Task: estimate the PET-OMat-S (machine-learned potential) result for Al7P5As2 [R3m].
Answer: bulk modulus K 78 GPa

Task: estimate the r²SCAN+rVV10 result for triclinic C7H8N2O3S [P-1, #2].
Answer: bulk modulus K 18 GPa

Q: What does DFT (r2SCAN) give for NaTl2Cu2F6 [C2/m]?
A: The atomic volume is 16.0 Å³/atom.

Q: What does r²SCAN+rVV10 with HSE06 band edges give for the tetragonal CaMoO4 (001)/4H SiC (11-20) heterointerface?
A: The valence band lineup (film measured from the substrate) is -2.85 eV and the conduction band lineup (film measured from the substrate) is -1.17 eV.

Task: estimate the DFT (r2SCAN) result for NbNi2Zn [Pmmn].
Answer: volume magnetization μ0M 0.17 T and P(EF) -9 %

Q: What does r²SCAN+rVV10 give for non-crystalline Zn0.6Sn0.32Al0.08O1.36 (remark: a learned potential made the glass)?
A: The specific heat capacity in the harmonic approximation at 100 K is 0.200 J/g·K, the specific heat capacity in the harmonic approximation at 150 K is 0.291 J/g·K, the specific heat capacity in the harmonic approximation at 200 K is 0.360 J/g·K, the specific heat capacity in the harmonic approximation at 250 K is 0.412 J/g·K, the specific heat capacity in the harmonic approximation at 300 K is 0.450 J/g·K and the specific heat capacity in the harmonic approximation at 400 K is 0.497 J/g·K.

Q: What does DFT (r2SCAN) give for HfNb2Au6 [R-3m]?
A: The unscreened Drude ħω_p is 3.10 eV, the unscreened plasma energy (minimum over polarisation directions) is 2.87 eV, the lowest volume plasmon energy Ep is 12.33 eV, the plasmonic figure of merit −ε′/ε″ at 633 nm is 0.18, the absorptance averaged over the solar spectrum in the opaque limit is 40 % and the luminous transmittance T_lum for a 10 nm thin film is 15 %.

Q: What does r²SCAN+rVV10 give for monoclinic MgCdSe2 [Cm, #8]?
A: The B/G ratio is 3.42, the longitudinal acoustic velocity is 4.01 km/s, the transverse elastic wave velocity vt is 1.84 km/s, the average acoustic velocity is 2.07 km/s, the Debye temperature is 205 K and the minimum lattice contribution to the thermal conductivity is 0.47 W m-1 K-1.

Task: estimate the PET-OMat-S (machine-learned potential) result for monoclinic Ag2CuIn2 [C2/m, #12].
Answer: ΔHf 0.04 eV/atom

Q: What does r²SCAN with HSE06 band edges give for substitutional Dy on the Li site in rhombohedral K2LiAlH6 [R-3m, #166]?
A: The number of unpaired non-4f electrons (q = +2) is 0.00, the number of unpaired non-4f electrons (q = +1) is 1 and the number of unpaired non-4f electrons (q = 0) is 0.00.

Q: What does DFT (r2SCAN) give for orthorhombic ScFeSi2 [Cmce, #64]?
A: The bulk modulus K is 137 GPa.

Task: estimate the r²SCAN+U result for rhombohedral NiIn2TiO6 [R3, #146].
Answer: electric field gradient Vzz at Ni 0.172 ×10²¹ V/m², ηQ(Ni) 0.00, modulus of the nickel nuclear quadrupole coupling e²Qq/h 0.672 MHz, maximum nickel nuclear quadrupole resonance (NQR) frequency 0.336 MHz, electric field gradient Vzz at Ti 1.48 ×10²¹ V/m² and ηQ(Ti) 0.00